Al2NiW (Fm-3m, No. 225) by LDA => unit cell volume (16 atoms) 210.4 Å³
Ba3ScTe5 (P6_3/mcm, No. 193) by r²SCAN+rVV10 => conventional cell volume 616.0 Å³, number of atoms in the cell 18
Cs2Te5 (C2/m) by r²SCAN => unit cell volume (Z = 2) 612.1 Å³
Cd2PdY3 (P4/mmm, No. 123) by HSE06 => cell volume 148.2 Å³, number of atoms in the cell 6
Au2La3Sn4 (C2/m, No. 12) by GGA-PBEsol => unit cell volume (18 atoms) 484.8 Å³, volume per atom 26.93 Å³
C2GeSi3 (P3m1, No. 156) by GGA-PBE => unit-cell volume (6 atoms) 78.77 Å³
TlAcMn2O6 (Imm2) by r²SCAN+U => cell volume V 240.0 Å³, number of formula units Z 2, volume per atom 12.00 Å³
pyrochlore-type lanthanum zirconate by r²SCAN => unit cell volume (88 atoms) 1265 Å³, volume per atom 14.37 Å³
Ti3Re2Ga (P4/mmm) by r²SCAN => unit-cell volume (6 atoms) 91.26 Å³
GaSbSc2 (Cmcm, No. 63) by GGA-PBEsol => unit cell volume 351.6 Å³, number of atoms in the cell 16, volume per atom 21.97 Å³
Ga3Hf2Zr (Cmmm, No. 65) by WC => unit cell volume 216.2 Å³, number of formula units Z 2
Ba2GeNi (R3m, No. 160) by r²SCAN => unit cell volume (hexagonal axes) 436.4 Å³, number of atoms in the cell 12
Cd3K2Sr (P6_3/mmc, No. 194) by GGA-PBE => conventional cell volume (Z = 2) 457.6 Å³
BaGa2S6Si (P1, No. 1) by GGA-PBE => cell volume V (10 atoms) 239.4 Å³, volume per atom 23.94 Å³
F5N3S4 (P1, No. 1) by r²SCAN+rVV10 => unit cell volume (Z = 1) 189.7 Å³
Ca2LaZn2Si2 (R-3m) by r²SCAN+rVV10 => unit cell volume (hexagonal axes, 21 atoms) 533.8 Å³, volume per atom 25.42 Å³
Al2HfMgO6 (R3, No. 146) by r²SCAN => unit-cell volume (hexagonal axes, 30 atoms) 289.8 Å³
NaCl-type tin antimonide by MACE-MPA-0 (machine-learned potential) => unit cell volume (Z = 4) 234.7 Å³
Cl2I4Rb2Zr (C2/m, No. 12) by PET-OMat-S (machine-learned potential) => volume of the unit cell 745.8 Å³, number of atoms in the cell 18, volume per atom 41.43 Å³
HfSe4Ti (Cm, No. 8) by r²SCAN+D3(BJ) => volume of the conventional unit cell (48 atoms) 1132 Å³, volume per atom 23.58 Å³
MgZn7Te8 (Pm) by GGA-PBEsol => unit-cell volume 458.4 Å³, number of formula units Z 1
As2S3Sb2 (R-3m, No. 166) by HSE06+D3(BJ) => unit-cell volume (hexagonal axes, 21 atoms) 452.0 Å³, volume per atom 21.52 Å³
cubic perovskite NbO3Sr (Pm-3m, No. 221) by MACE-MPA-0 (machine-learned potential) => volume of the unit cell 67.85 Å³, number of atoms in the cell 5
Li6Mn5O10 (P1, No. 1) by PBE+U => unit cell volume 217.1 Å³, number of formula units Z 1, volume per atom 10.34 Å³